DFT results

According to r²SCAN+U, FeBO3 (ferric borate) [Pnma] has a root-mean-square displacement of Fe along one axis at 0 K of 0.039 Å, a root-mean-square displacement of B along one axis at 0 K of 0.051 Å and a root-mean-square displacement of O along one axis at 0 K of 0.053 Å.
At the r²SCAN+rVV10 level, C4H12O14P2Zn [P-1] shows a root-mean-square displacement of Zn along one axis at 0 K of 0.046 Å, a root-mean-square displacement of H along one axis at 0 K of 0.134 Å, a root-mean-square displacement of C along one axis at 0 K of 0.064 Å, a root-mean-square displacement of P along one axis at 0 K of 0.045 Å and a root-mean-square displacement of O along one axis at 0 K of 0.070 Å.
According to r2SCAN, Mg2Pt3O8 (magnesium platinum oxide) [C2/m] has a root-mean-square displacement of Mg along one axis at 0 K of 0.051 Å, a root-mean-square displacement of Pt along one axis at 0 K of 0.025 Å and a root-mean-square displacement of O along one axis at 0 K of 0.051 Å.
According to r2SCAN, LiSr2(CN2)Br3 [Fd-3m] has a root-mean-square displacement of Li along one axis at 0 K of 0.116 Å, a root-mean-square displacement of Sr along one axis at 0 K of 0.047 Å, a root-mean-square displacement of C along one axis at 0 K of 0.059 Å, a root-mean-square displacement of N along one axis at 0 K of 0.065 Å and a root-mean-square displacement of Br along one axis at 0 K of 0.054 Å.
According to r²SCAN+U, CuMnO2 (copper manganese oxide) [C2/m] has a root-mean-square displacement of Cu along one axis at 0 K of 0.050 Å, a root-mean-square displacement of Mn along one axis at 0 K of 0.039 Å and a root-mean-square displacement of O along one axis at 0 K of 0.054 Å.
According to r²SCAN+rVV10, MnOSe [Pnma] has a root-mean-square displacement of Mn along one axis at 0 K of 0.040 Å, a root-mean-square displacement of O along one axis at 0 K of 0.055 Å and a root-mean-square displacement of Se along one axis at 0 K of 0.040 Å.
According to r2SCAN, HfSrTeO6 [P-31c] has a root-mean-square displacement of Sr along one axis at 0 K of 0.042 Å, a root-mean-square displacement of Hf along one axis at 0 K of 0.031 Å, a root-mean-square displacement of Te along one axis at 0 K of 0.030 Å and a root-mean-square displacement of O along one axis at 0 K of 0.056 Å.
According to r2SCAN, PrMgPt [P-62m] has a root-mean-square displacement of Pr along one axis at 0 K of 0.038 Å, a root-mean-square displacement of Mg along one axis at 0 K of 0.059 Å and a root-mean-square displacement of Pt along one axis at 0 K of 0.036 Å.
At the r²SCAN+rVV10 level, DyAgTe2 (dysprosium silver telluride) [P-42_1m] shows a root-mean-square displacement of Ag along one axis at 0 K of 0.053 Å, a root-mean-square displacement of Dy along one axis at 0 K of 0.038 Å and a root-mean-square displacement of Te along one axis at 0 K of 0.040 Å.
According to r²SCAN+rVV10, NaOH·H2O [Pbca] has a root-mean-square displacement of Na along one axis at 0 K of 0.069 Å, a root-mean-square displacement of O along one axis at 0 K of 0.075 Å and a root-mean-square displacement of H along one axis at 0 K of 0.133 Å.
According to r2SCAN, CsAuF4 (cesium tetrafluoroaurate(III)) [Immm] has a root-mean-square displacement of Cs along one axis at 0 K of 0.048 Å, a root-mean-square displacement of Au along one axis at 0 K of 0.039 Å and a root-mean-square displacement of F along one axis at 0 K of 0.077 Å.
At the r2SCAN level, RbSmO2 [R-3m] shows a root-mean-square displacement of Rb along one axis at 0 K of 0.048 Å, a root-mean-square displacement of Sm along one axis at 0 K of 0.032 Å and a root-mean-square displacement of O along one axis at 0 K of 0.059 Å.
At the r2SCAN level, inverse spinel CuGa2O4 [Imma] shows a root-mean-square displacement of Cu along one axis at 0 K of 0.039 Å, a root-mean-square displacement of Ga along one axis at 0 K of 0.036 Å and a root-mean-square displacement of O along one axis at 0 K of 0.051 Å.
At the r²SCAN+U level, CrY2SbO7 [Imma] shows a root-mean-square displacement of Y along one axis at 0 K of 0.038 Å, a root-mean-square displacement of Cr along one axis at 0 K of 0.035 Å, a root-mean-square displacement of Sb along one axis at 0 K of 0.027 Å and a root-mean-square displacement of O along one axis at 0 K of 0.053 Å.
According to r2SCAN, GaBaPO [P3m1] has a root-mean-square displacement of Ba along one axis at 0 K of 0.042 Å, a root-mean-square displacement of Ga along one axis at 0 K of 0.043 Å, a root-mean-square displacement of P along one axis at 0 K of 0.051 Å and a root-mean-square displacement of O along one axis at 0 K of 0.062 Å.
According to r²SCAN+U, Ni15Ti4O24 [P-3m1] has a root-mean-square displacement of Ni along one axis at 0 K of 0.038 Å, a root-mean-square displacement of Ti along one axis at 0 K of 0.037 Å and a root-mean-square displacement of O along one axis at 0 K of 0.053 Å.